Simulation summary

CuAlBr₄ (space group Pna2₁), Se_{Br} defect | the study of a defect (r2SCAN+rVV10, along one configuration coordinate) | total Huang-Rhys (HR) factor of the defect centre: 8.5